Computed values

Formula; Space group; Method; Result
K3Pu2O5F2; I4/mmm; r2SCAN meta-GGA; "E_above_hull 101 meV/atom; atomisation energy per atom 5.02 eV per atom; N(E_F) 0.93 per eV per atom; bare Sommerfeld coefficient 26.3 mJ/(mol K²); density 5.86 g/cm^3; formation energy with SOC -2.986 eV per atom"
BaPtAg2In4; R-3m; r2SCAN meta-GGA; "E_above_hull 118 meV/atom; atomisation energy per atom 3.25 eV per atom; N(E_F) 0.38 per eV per atom; bare Sommerfeld coefficient 7.12 mJ/(mol K²); density 8.48 g/cm^3; formation energy with SOC -0.357 eV per atom"
SrCu2GaS4; I-42m; r2SCAN meta-GGA; "E_above_hull 63 meV/atom; atomisation energy per atom 4.02 eV per atom; N(E_F) 0.31 per eV per atom; bare Sommerfeld coefficient 5.84 mJ/(mol K²); density 4.33 g/cm^3"
Ni4CdP3; Imm2; r2SCAN meta-GGA; "E_above_hull 3 meV/atom; atomisation energy per atom 4.17 eV per atom; N(E_F) 0.41 per eV per atom; bare Sommerfeld coefficient 7.76 mJ/(mol K²); density 7.08 g/cm^3"
Y3Ag4Ga2; C2/m; r2SCAN meta-GGA; "E_above_hull 50 meV/atom; atomisation energy per atom 3.72 eV per atom; N(E_F) 0.58 per eV per atom; bare Sommerfeld coefficient 12.24 mJ/(mol K²); density 7.20 g/cm^3"
NaPt3B; P6/mmm; r2SCAN meta-GGA; "E_above_hull 0.0 meV/atom; atomisation energy per atom 5.37 eV per atom; N(E_F) 0.27 per eV per atom; bare Sommerfeld coefficient 3.20 mJ/(mol K²); density 13.91 g/cm^3; formation energy with SOC -0.472 eV per atom"
Ra4TeI5; Immm; r2SCAN+rVV10; "E_above_hull 87 meV/atom; atomisation energy per atom 3.51 eV per atom; N(E_F) 0.34 per eV per atom; bare Sommerfeld coefficient 8.1 mJ/(mol K²); density 5.50 g/cm^3; formation energy with SOC -1.846 eV per atom"
Fe5Ni6Rh; Cmmm; r2SCAN meta-GGA; "E_above_hull 31 meV/atom; atomisation energy per atom 4.83 eV per atom; N(E_F) 0.57 per eV per atom; bare Sommerfeld coefficient 16.2 mJ/(mol K²); density 8.89 g/cm^3"
cubic Laves phase HfNi2; -; r2SCAN meta-GGA; "E_above_hull 42 meV/atom; atomisation energy per atom 5.68 eV per atom; N(E_F) 0.57 per eV per atom; bare Sommerfeld coefficient 3.99 mJ/(mol K²); density 12.15 g/cm^3; formation energy with SOC -0.463 eV per atom"
Ti4V2In3N3; C2/c; r2SCAN meta-GGA; "E_above_hull 50 meV/atom; atomisation energy per atom 5.18 eV per atom; N(E_F) 0.51 per eV per atom; bare Sommerfeld coefficient 14.3 mJ/(mol K²); density 6.74 g/cm^3"
Y3Ga3Si2; Cmcm; r2SCAN meta-GGA; "E_above_hull 60 meV/atom; atomisation energy per atom 4.51 eV per atom; N(E_F) 0.44 per eV per atom; bare Sommerfeld coefficient 8.32 mJ/(mol K²); density 5.30 g/cm^3"
Rb4AuBr7; C2/m; r2SCAN+rVV10; "E_above_hull 69 meV/atom; atomisation energy per atom 2.81 eV per atom; N(E_F) 0.06 per eV per atom; bare Sommerfeld coefficient 1.8 mJ/(mol K²); density 4.06 g/cm^3; formation energy with SOC -1.347 eV per atom"